In2 O7 Sn2 (space group #227), conduction electrons / r2SCAN with spin–orbit coupling / Seebeck coefficient at 300 K (doping 1e+18 per cm³): -280 μV/K / Seebeck coefficient at 300 K (doping 1e+19 per cm³): -111 μV/K / Seebeck coefficient at 300 K (doping 1e+20 per cm³): -29 μV/K
Hg1 Mg1 Se3 Te1 Zn2 (space group #8), (001)-plane biaxial strain: -1.5% / HSE06 hybrid DFT / calculated smallest direct gap: 1.729 eV / hole mass (harmonic mean over directions): 0.301 m_e / energy relative to the unstrained cell: 2.432 meV/atom / mean in-plane stress, positive in tension: -0.910 GPa
Si3 Y5 (space group #69), Al on the Si site (Al(Si)) (10-fold site), 1-in-12 replacement / HISS / density of states within about 0.4 eV of the Fermi level: 0.683 states/eV per atom
Au1 N2 Sc3 (space group #194) / r2SCAN meta-GGA / net spin moment (with spin-orbit coupling): 0.45 μB per formula unit
Dy1 O6 Pb1 Ra1 Ta1 (space group #14) / r2SCAN meta-GGA (remark: 4f moments left out) / net moment: 0.00 μB per atom
Fm-3m HfN(100) on Pm-3m TiIr3(110) / r2SCAN+rVV10 / work of separation: 3.72 J/m² / shortest distance across: 2.29 Å / contact potential: -2.56 eV
Fe74Zr2Co1Cu1Si13B9 metallic glass / r2SCAN meta-GGA (remark: a learned potential made the glass) / harmonic heat capacity (100 K): 0.240 J/(g K) / harmonic heat capacity (150 K): 0.336 J/(g K) / harmonic heat capacity (200 K): 0.392 J/(g K) / harmonic heat capacity (250 K): 0.425 J/(g K) / harmonic heat capacity (300 K): 0.447 J/(g K) / harmonic heat capacity (400 K): 0.470 J/(g K)
Bi1 In1 Se1 (space group #62), temperature: 600, bands: hse06, carriers: electrons, doping: 19 / perturbation theory (r2SCAN) / electronic permittivity, as AMSET was given it: 12.6
Ag3 In2 Sc4 (space group #12) / r2SCAN meta-GGA / colour CIELAB (L*): 77 / colour CIELAB (a*): 0.00 / colour CIELAB (b*): 5 / colour CIELAB (C*): 5
ZnMn4S2Te3 (space group R3m) / PET-OMat-S (machine-learned potential) / bulk modulus: 37 GPa
Ga1 Ge2 In1 Te1 (space group #20) / r2SCAN+rVV10 / net moment: 0.00 μB per atom
Ba3 O6 Pt1 Zn1 (space group #167), Zn antisite on the Pt site (Zn(Pt)) / r2SCAN with HSE06 band edges (remark: further charges may be stable) / unpaired electrons (charge 0): 0.00 / unpaired electrons (charge -1): 1 / unpaired electrons (charge -2): 0.00
Ba3 In2 O9 Te1 (space group #71) / r2SCAN meta-GGA / field gradient Vzz (Te): 0.96 ×10²¹ V/m² / field gradient's asymmetry (Te): 0.67
Au1 La1 Si2 (space group #63) / r2SCAN meta-GGA / calculated band gap: 0.00 eV
Be1 N1 Na1 (space group #64) / r2SCAN meta-GGA / electrons per atom (filled shells, N 2p): 4.4 / band centre from the valence band top (filled shells, N 2p): -2.05 eV
Al1 Ba2 Sn3 (space group #8) / r2SCAN meta-GGA / states at the Fermi level: 0.44 per eV per atom
Al1 Ca1 La2 (space group #99) / HSE06 hybrid DFT / volume: 33.6 Å³ per atom
Ag2HgGeTeSe3 (space group Cm) / HSE06 with spin–orbit coupling / undoped carriers of each sign (300 K): 2.3e+15 per cm³ / undoped carriers of each sign (600 K): 2.8e+17 per cm³ / undoped carriers of each sign (900 K): 2e+18 per cm³
Pt2PdTeSe5 (space group Cm) / r2SCAN meta-GGA (remark: doubtful: it relaxed to a cell whose proportions differ from the given one's by over 8%) / density of states within about 0.2 eV of the Fermi level: 0.250 states/eV per atom / shear modulus (Hill average): 23.91 GPa / Young's modulus (Hill average): 59.66 GPa / Poisson's ratio (Hill average): 0.247 / longitudinal speed of sound in a polycrystal: 2.892 km/s / transverse speed of sound in a polycrystal: 1.675 km/s
N1 Ti4 (space group #65) / r2SCAN meta-GGA / density: 4.68 g/cm³ / energy above competing phases: 32 meV/atom / cohesive energy: 5.55 eV/atom / states at Fermi level: 0.51 per eV per atom
CoSi2/Si(001) contact with a half-occupied Co interface layer and Bi dopant atoms on interfacial Si sites, 1.69×10¹⁴/cm² / HSE06 hybrid DFT (remark: the contact is strongly strained; the reference site may not be converged; an idealized interface; the same calculation in r2SCAN failed its lab check) / segregation energy (from the interior of Si): -1.20 eV / segregation energy (from the interior of CoSi2): -2.29 eV / partition energy (inside CoSi2 less inside Si): 1.09 eV
Mg1 Pd12 Ti6 (space group #148) / r2SCAN meta-GGA / field gradient Vzz (Mg): 0.40 ×10²¹ V/m² / field gradient's asymmetry (Mg): 0.00 / quadrupole coupling size (Mg): 1.94 MHz / highest NQR line (Mg): 0.583 MHz / field gradient Vzz (Ti): -0.44 ×10²¹ V/m² / field gradient's asymmetry (Ti): 0.86
Pm-3m RuAl(110) on I-42d CdSnP2(110) / r2SCAN+rVV10 / shortest distance across: 2.23 Å / interface dipole: 0.17 eV
Cd1 Cu2 S2 Si1 Te2 (space group #42) / r2SCAN meta-GGA (remark: signs depend on the cell's orientation) / piezoelectric strain coefficient (d15): -5.4 pC/N / piezoelectric strain coefficient (d24): 6.4 pC/N / piezoelectric strain coefficient (d31): -2.4 pC/N / piezoelectric strain coefficient (d32): -0.4 pC/N / piezoelectric strain coefficient (d33): 4.4 pC/N